DFT results

Formula; Space group; Functional; Result
LiOH; P1, No. 1; r2SCAN+rVV10; "volume of the conventional unit cell 68.67 Å³; number of atoms in the cell 9; volume per atom 7.630 Å³"
Lu2Ge2O7; C2/m, No. 12; DFT (r2SCAN); volume of the conventional unit cell (22 atoms) 298.5 Å³
Sc3AgGa2; P4/mmm; DFT (PBEsol); "volume of the conventional unit cell 111.4 Å³; number of formula units Z 1"
zinc manganese aluminum sulfide Zn2MnAl3S8; R-3m, No. 166; DFT (r2SCAN); "volume of the conventional unit cell (hexagonal axes) 758.1 Å³; number of atoms in the cell 42"
Sc2ON; C2/c, No. 15; DFT (r2SCAN); "volume of the conventional unit cell 357.1 Å³; number of formula units Z 8"
potassium scandium telluride KScTe2; R-3m, No. 166; DFT (r2SCAN); "volume of the conventional unit cell (hexagonal axes) 391.1 Å³; number of atoms in the cell 12"
indium gallium oxide InGa3O6; R3, No. 146; DFT (PBEsol); "volume of the conventional unit cell (hexagonal axes) 312.9 Å³; number of formula units Z 3"
Ag8SbP2; C2/m; hybrid DFT (HSE06); "volume of the conventional unit cell 420.6 Å³; number of atoms in the cell 22"
CsRbCr2Br6; Cc; r2SCAN+rVV10; "volume of the conventional unit cell 1229 Å³; number of atoms in the cell 40; volume per atom 30.72 Å³"
ordered Mg0.5Cd0.5Te; Cm, No. 8; PET-OMat-S (machine-learned potential); "volume of the conventional unit cell 283.4 Å³; number of atoms in the cell 8"
Ge3S4Te2; P3m1, No. 156; rVV10; "volume of the conventional unit cell 210.1 Å³; number of formula units Z 1; volume per atom 23.35 Å³"
SrRh2B2N; I4/mmm, No. 139; DFT (r2SCAN); volume of the conventional unit cell (12 atoms) 150.6 Å³
SiCl4; I-43m, No. 217; HSE06+D3; "volume of the conventional unit cell 366.7 Å³; number of atoms in the cell 10; volume per atom 36.67 Å³"
titanium tin sulfide TiSnS4; P-3m1, No. 164; PBE+D3(BJ); volume of the conventional unit cell (Z = 1) 122.2 Å³
rubidium osmium oxide Rb2OsO5; Pnma, No. 62; DFT (r2SCAN); volume of the conventional unit cell (32 atoms) 585.3 Å³
Ba2Zn2AsSbF2; P4mm; GAM; "volume of the conventional unit cell 195.3 Å³; number of atoms in the cell 8"
wurtzite SnC; P63mc, No. 186; PET-MAD-S 1.6 (machine-learned potential); volume of the conventional unit cell (Z = 2) 64.27 Å³
sodium lithium tin telluride NaLiSn2Te3; P63mc, No. 186; r2SCANh; volume of the conventional unit cell (14 atoms) 420.8 Å³
intermetallic Mo5Pt4; I4/mmm, No. 139; DFT (r2SCAN); "volume of the conventional unit cell 275.6 Å³; number of atoms in the cell 18"
magnesium molybdenum fluoride MgMoF8; P-3, No. 147; r2SCAN+rVV10; "volume of the conventional unit cell 414.9 Å³; number of atoms in the cell 30"
HgZnTe2; P-4m2; PBEsol+SOC; "volume of the conventional unit cell 124.2 Å³; number of formula units Z 1; volume per atom 31.06 Å³"
Mn3Co4Ni5; Pmm2; PET-OMat-S (machine-learned potential); "volume of the conventional unit cell 134.2 Å³; number of atoms in the cell 12"
Sn7S5Se2; C2/m, No. 12; DFT (r2SCAN); "volume of the conventional unit cell (Z = 2) 708.2 Å³; volume per atom 25.29 Å³"
magnesium mercury cadmium sulfide MgHg2CdS4; I-42m, No. 121; r2SCAN+rVV10; "volume of the conventional unit cell 393.8 Å³; number of formula units Z 2"